Simulation summary

r2SCAN0 predicts that Heusler Rh2MnGe in Fm-3m has a Rh spin magnetic moment m_s of 0.53 Bohr magnetons and a Mn spin magnetic moment m_s of 4.16 Bohr magnetons.